Cu₄Zn₂SiGeO₄Te₄ in Amm2 | MACE-MPA-0 (machine-learned potential) (remark: doubtful: it relaxed to a cell whose proportions differ from the given one's by over 8%) | volume of the unit cell (32 atoms) 594.0 Å³ | volume per atom 18.56 Å³
Hf₃TaC₄ in P4/mmm | MS1 | volume of the unit cell (Z = 1) 95.83 Å³
CsNb4Cl11 in Pmma | r2SCAN+rVV10 | volume of the unit cell (Z = 2) 745.6 Å³ | volume per atom 23.30 Å³
MnSi(BO3)2 in R-3 | r2SCAN+U | volume of the unit cell (hexagonal axes) 260.1 Å³ | number of formula units Z 3
Y₄P₃S in I4/mmm | r2SCAN meta-GGA | volume of the unit cell (16 atoms) 359.0 Å³
Nb₈Fe in Fmmm | r2SCAN meta-GGA | volume of the unit cell (Z = 4) 622.1 Å³
HfPtSSe₃ in P3m1 | r2SCAN+D3(BJ) | volume of the unit cell 137.3 Å³ | number of formula units Z 1
MoCoRh₂ in Cmcm | r2SCAN meta-GGA | volume of the unit cell 213.9 Å³ | number of formula units Z 4
Hf₄PtSi₃ in Pm | GGA-PBE | volume of the unit cell 143.4 Å³ | number of formula units Z 1
VS2 in R-3m | PBE+D3(BJ) | volume of the unit cell (hexagonal axes, 9 atoms) 148.1 Å³
AgZn₄Al₇ in P3̄m1 | r2SCAN meta-GGA | volume of the unit cell (Z = 1) 187.6 Å³
ScIn₂Te₂S₂ in Cm | HISS | volume of the unit cell 378.1 Å³ | number of atoms in the cell 14
Pt₂Ga₂Sn in P6₃/mmc | r2SCAN meta-GGA | volume of the unit cell 185.2 Å³ | number of atoms in the cell 10 | volume per atom 18.52 Å³
lanthanum bismuthide (LaBi) in Fm3̄m | PET-OMAD-S (machine-learned potential) | volume of the unit cell (Z = 4) 286.4 Å³
LaNiN in P42/mmc | r2SCAN meta-GGA | volume of the unit cell 98.64 Å³ | number of formula units Z 2
CrNbO4 in I-4m2 | GGA-PBEsol | volume of the unit cell (12 atoms) 141.8 Å³
PbSn3Te3Se in Amm2 | MACE-MPA-0 (machine-learned potential) | volume of the unit cell 517.3 Å³ | number of formula units Z 2 | volume per atom 32.33 Å³
CuAsTe in C2/m | r2SCAN meta-GGA | volume of the unit cell 292.3 Å³ | number of atoms in the cell 12
WMo5 in P-3m1 | AM05 | volume of the unit cell (6 atoms) 91.97 Å³
SrMnAsBi in I4/mmm | GGA-PBE | volume of the unit cell (Z = 4) 427.0 Å³
delta-Er2S3 in P21/m | B3LYP | volume of the unit cell (Z = 6) 722.1 Å³
ZnAlON in P3m1 | r2SCAN meta-GGA | volume of the unit cell (4 atoms) 43.84 Å³
Sc2Ir3Ga9 in Cmcm | r2SCAN meta-GGA | volume of the unit cell 887.6 Å³ | number of formula units Z 4 | volume per atom 15.85 Å³
rock-salt scandium arsenide in Fm3̄m | GGA-PBEsol | volume of the unit cell (Z = 4) 158.4 Å³
TiCoAuZn in P4/nmm | r2SCAN meta-GGA | volume of the unit cell 114.3 Å³ | number of atoms in the cell 8
Y₂CoIn₈ in P4/mmm | r2SCAN meta-GGA | volume of the unit cell 252.1 Å³ | number of atoms in the cell 11
KNaMgTe2 in I-4m2 | r2SCAN meta-GGA | volume of the unit cell 340.2 Å³ | number of formula units Z 2
MnCo₂ in P3̄m1 | MEAM (force field) | volume of the unit cell (3 atoms) 34.05 Å³ | volume per atom 11.35 Å³
YbPt₂Pb in Pmma | r2SCAN+rVV10 | volume of the unit cell (8 atoms) 171.1 Å³
Zr₃O₄F₄ in Cmmm | r2SCAN meta-GGA | volume of the unit cell 305.1 Å³ | number of atoms in the cell 22
BeSiS3 in P42/mcm | r2SCAN meta-GGA | volume of the unit cell 371.4 Å³ | number of formula units Z 4
SrCaZrTiO₆ in P4̄2₁m | DFT-LDA | volume of the unit cell 239.6 Å³ | number of formula units Z 2 | volume per atom 11.98 Å³